## potassium tritelluride (C2/c), gap: HSE06, wavelength: 589, thickness: 500
r2SCAN with independent particles and HSE06's gap results
electronic permittivity by independent particles: 7.87

## Cs$_2$LiAlCl$_6$ (Fm-3m), gap: HSE06, wavelength: 589, thickness: 500
r2SCAN+rVV10 with independent particles and HSE06's gap results
electronic permittivity by independent particles: 3.05

## LuCdCI (P-3m1)
r2SCAN+D4 with independent particles and r2SCAN+D4's gap results
electronic permittivity by independent particles: 8.56
spread of the onset of absorption between polarisations: 0.20 eV

## Ruddlesden-Popper Ba2SnO4 (I4/mmm)
r2SCAN+rVV10 with independent particles and HSE06's gap results
electronic permittivity by independent particles: 3.80
Abbe number: 37.4
spread of the onset of absorption between polarisations: 0.00 eV
absorption coefficient at 589 nm: 0.00 per μm

## SbI$_2$F (Imm2)
an independent-particle absorption spectrum (r2SCAN, shifted to HSE06's gap) results
electronic permittivity by independent particles: 6.43
Abbe number: 4.7
calculated height of the onset of absorption above the band gap: 0.16 eV

## Ca$_2$ZnWN$_4$ (I-4)
r2SCAN with independent particles and HSE06's gap results
electronic permittivity by independent particles: 5.41
Abbe number: 17.5
spread of the onset of absorption between polarisations: 0.01 eV
limiting solar efficiency of a film 500 nm thick: 0.0 %
absorption coefficient at 589 nm: 0.00 per μm

## K2HgSiS4 (I-4), gap: HSE06, wavelength: 1064, thickness: 500
PBE with independent particles and HSE06's gap results
electronic permittivity by independent particles: 4.79

## bismuth selenoiodide (Pmmn)
r2SCAN+rVV10 with independent particles and r2SCAN+rVV10's gap results
electronic permittivity by independent particles: 13.93
spread of the onset of absorption between polarisations: 0.29 eV

## tin diselenide (P4$_2$/nmc)
r2SCAN+rVV10 with independent particles and r2SCAN+rVV10's gap results
electronic permittivity by independent particles: 8.50
spread of the onset of absorption between polarisations: 0.58 eV
measured: SnSe2 (P-3m1): electronic permittivity = 9.4 (along c, infrared reflectivity)

## CsK$_4$LiSb$_2$ (P6$_3$/mmc)
r2SCAN+rVV10 with independent particles and HSE06's gap results
electronic permittivity by independent particles: 5.95
spread of the onset of absorption between polarisations: 0.06 eV
absorption coefficient at 589 nm: 10.84 per μm

## Rb$_2$Na$_2$ZnP$_2$ (R-3m), gap: HSE06, wavelength: 589, thickness: 500
r2SCAN with independent particles and HSE06's gap results
electronic permittivity by independent particles: 5.13

## ScGaOBr$_2$ (Cmcm)
r2SCAN+rVV10 with independent particles and HSE06's gap results
electronic permittivity by independent particles: 4.75
Abbe number: 15.3
spread of the onset of absorption between polarisations: 0.20 eV
limiting solar efficiency of a film 500 nm thick: 0.5 %
absorption coefficient at 589 nm: 0.00 per μm